DFT results

Crystal & Symmetry & System & Method & Calculated widest gap near the Fermi level [eV] & Calculated gap between filled and empty levels [eV] \\
\hline
MgCd$_3$Zn$_2$O$_6$ & Cm, monoclinic & neutral missing O atom (VO) (site 6 of 6), 24-atom supercell & LDA & 0.771 & 0.771 \\